DFT results

* Ni11Ge2Se4 (P4mm): r2SCAN+rVV10 net magnetic moment μ 0.00 μB per atom
* Hf4NbCrN6 (Amm2): DFT-LDA (remark: doubtful: the run may have ended in a false, metastable or unconverged electronic or spin state) net magnetic moment μ 0.00 μB per atom